Compound  Symmetry  Functional  MLIP molecular adsorption energy of N2 (MLIP-relaxed structures) [eV]
Ru5Rh7(0001)  R-3m, no. 166  PET-MAD  -0.71